DFT results

At the r2SCAN meta-GGA level, ordered SnS₀.₂₅Se₀.₅Te₀.₂₅ (space group P2/m) shows a unit cell volume (8 atoms) of 222.9 Å³.
According to r2SCAN meta-GGA, Fe₂MnGa (space group P2₁/m) has a unit cell volume (8 atoms) of 101.5 Å³.